Computed values

Q: What does PBEsol give for Ag2HgSiTe4 [I-4] (temperature: 300)?
A: The c-axis lattice thermal conductivity at room temperature (BTE, PBEsol) is 0.69 W/mK.

Q: What does PBEsol give for CuSbTeSe [Pnma] (temperature: 300)?
A: The c-axis lattice thermal conductivity at room temperature (BTE, PBEsol) is 0.49 W/mK.